First-principles data

tetragonal CuAlOSe (space group P4/nmm), holes | r2SCAN + SOC (remark: The undoped crystal's own electrons and holes change the coefficient by 10 μV/K or more up to 10²¹ per cm³ at 300 K, up to 10²¹ at 600 K and up to 10²¹ at 900 K, and the second set's often at heavier doping and lower temperature too. Those values hang on the overlap, and on giving electrons and holes the same relaxation time. r2SCAN can close a real gap. HSE06 gives these bands no gap) | 900 K Seebeck coefficient when doped to 1e+18 carriers per cubic centimeter: 49 μV K⁻¹ | 900 K Seebeck coefficient when doped to 1e+19 carriers per cubic centimeter: 49 μV K⁻¹ | 900 K Seebeck coefficient when doped to 1e+20 carriers per cubic centimeter: 51 μV K⁻¹ | 900 K Seebeck coefficient when doped to 1e+21 carriers per cubic centimeter: 60 μV K⁻¹
TiSe2(0001) deposited on YSe(100) | r2SCAN+rVV10 | interface separation energy: 1.37 J/m^2 | shortest interatomic distance across the interface: 2.71 Å | contact potential difference V_CPD: 2.77 eV
orthorhombic ZrTa3Ga2 (space group Fmm2) | DFT (PBEsol) | computed band-gap energy: 0.00 eV
La12In3Al (space group P4/mmm) | DFT (r2SCAN) | d ln μ/d ln V of the magnetic moment μ: 12.6 | bulk modulus (K): 36.3 GPa
monoclinic NiAuBi3 (space group P2_1/m), +2.25% [010]/[001] shear strain | MACE-MPA-0 (machine-learned potential) | E(ε) − E(0): 0.584 meV per atom | tangential stress: 0.324 GPa
rhombohedral Ga3Al2P4Sb(11-20) surface (space group R3m), 3.9 Å thick layer | DFT (PBEsol) | E_surf: 0.62 J/m^2
cubic TaRu3 (space group Pm-3m) | DFT (r2SCAN) | average volume per atom: 14.5 A^3/atom
LaCrTaO6 (space group P-31c) | r2SCAN+U | energy above hull (E_hull): 64 meV per atom | mass density: 6.52 g cm⁻³ | formation energy with SOC: -3.040 eV per atom
cubic Y3Au3Sb4 (space group I-43d), Au_Y defect, growth conditions giving the lowest defect formation energy | r2SCAN with HSE06 band edges (remark: further charges may be stable) | defect formation energy at mid-gap: 1.22 eV
tetragonal Sr2AlWO6 (space group I4/mmm) | r2SCAN+U | principal EFG component Vzz at the Sr site: -1.89 ×10²¹ V/m² | η of the EFG at Sr: 0.00 | size of the Sr NMR quadrupolar coupling CQ: 13.9 MHz | position of the highest-frequency peak in the strontium NQR spectrum: 2.32 MHz | principal EFG component Vzz at the Al site: 0.48 ×10²¹ V/m² | η of the EFG at Al: 0.00
ZrNiRhIr (space group Pmmm) | DFT (r2SCAN) | shear modulus G: 112 GPa | Young's modulus: 287 GPa | Poisson's ratio σ: 0.29 | mass density: 12.6 g cm⁻³ | bulk modulus (K): 223 GPa | A^U: 0.43
orthorhombic lead aluminate (space group Ama2) | DFT (r2SCAN) | bulk modulus (K): 74.3 GPa
monoclinic Y2PdAu (space group P2_1/m) | DFT (r2SCAN) | average QTAIM charge of Y: 1.69 e | average QTAIM charge of Pd: -1.63 e | average QTAIM charge of Au: -1.76 e
orthorhombic VMoPd4 (space group Pmmm) | DFT (r2SCAN) | size of the Mo NMR quadrupolar coupling CQ: 1.19 MHz | position of the highest-frequency peak in the molybdenum NQR spectrum: 0.348 MHz
trigonal ZnHfN2(11-20) surface (space group P3m1) | DFT (r2SCAN) | E_surf: 1.72 J/m^2
monoclinic LaOSe (space group P2_1/c) | hybrid DFT (HSE06) | magnetization M: 0.00 μB per atom
monoclinic Ca3Pt3Si (space group C2/m) | DFT (r2SCAN) | N_3d(EF) of Ca in states/(eV·Ca atom): 0.23 | N_5d(EF) of Pt in states/(eV·Pt atom): 0.19 | N_3p(EF) of Si in states/(eV·Si atom): 0.52
TiN(001) on NiGe(011) (MnP structure) | r2SCAN+rVV10 | work of interfacial separation per unit area: 1.37 J/m^2 | adhesion work (no more than twice the surface energy of the metal): 1.37 J/m^2 | equilibrium wetting angle θeq: 103 ° | equilibrium interface separation deq: 2.11 Å
CrMn2Ga (space group Fm-3m) | PET-OMat-S (machine-learned potential) | wavenumber of the lowest-lying optical phonon at the Brillouin zone centre (negative if imaginary): 161.6 1/cm
orthorhombic KIn2Sn2Cl7 (space group Imm2) | r2SCAN+rVV10 | hole effective mass along a: 0.26 m₀ | hole effective mass along the c axis: 2.3 m₀
chalcopyrite LiInSe2 (space group I-42d) | r2SCAN+rVV10 | size of the In NMR quadrupolar coupling CQ: 2.76 MHz | position of the highest-frequency peak in the indium NQR spectrum: 0.460 MHz | principal EFG component Vzz at the Se site: -23.3 ×10²¹ V/m² | η of the EFG at Se: 0.65
cubic RhIrGaAl (space group F-43m) | DFT (r2SCAN) | average volume per atom: 13.5 A^3/atom
monoclinic Sr3Mg2Ag4 (space group C2/m) | DFT (r2SCAN) | real part of the dielectric function at 633 nm: -13 | imaginary part of the relative permittivity at 633 nm: 11
tetragonal RuPt5(101) surface (space group P4/mmm), 8.0 Å thick layer | DFT (PBEsol) | mean density of states in a window of roughly ±0.2 eV centred on EF: 1.510 states/eV per atom
SrNpVO6 (space group P312) | DFT (r2SCAN) | magnitude of the spin contribution to the neptunium magnetic moment in the presence of SOC: 1.10 μ_B | magnitude of the spin contribution to the vanadium magnetic moment in the presence of SOC: 0.69 μ_B | net μ_spin (SOC): 1.92 μB per formula unit
monoclinic Tl2UPuSe4 (space group P2/m) | r2SCAN+rVV10 | magnetization M: 0.00 μB per atom
orthorhombic Al2HfO5 (space group Cmcm), Cl_i defect | r2SCAN, against HSE06's band edges | depth of the donor charge transition level from the CBM: 4.76 eV | acceptor transition level relative to the valence band maximum: 2.05 eV | energy separation between the deepest defect level and the nearest band edge: 2.05 eV
rhombohedral thallium bismuth sulfide (space group R-3m), Bi_Tl defect, growth conditions giving the lowest defect formation energy | r2SCAN+rVV10 with HSE06 band edges | defect formation energy at mid-gap: 0.25 eV
orthorhombic Rh2CdGa3 (space group Fmmm) | PET-MAD-S 1.6 (machine-learned potential) | bulk elastic modulus: 112 GPa
tetragonal Ba2GaO3Br (space group P4/nmm), at the lattice parameters of Ba2InO3Br | DFT (r2SCAN) (remark: without LO-TO splitting) | highest-frequency Γ mode without LO–TO splitting: 645 1/cm
monoclinic Cu2CdSnTe3S (space group Cm), Sb_Sn defect | r2SCAN+rVV10 with HSE06 band edges | number of singly occupied orbitals in the +1 charge state: 0.00 | number of singly occupied orbitals in the 0 charge state: 1
tetragonal Tl8Bi (space group I4/mmm) | DFT (r2SCAN) | small-sphere absorption in water over the 400–700 nm range: 13 μm²/μm³ | small-sphere absorption in water over the 700–1350 nm range: 2.9 μm²/μm³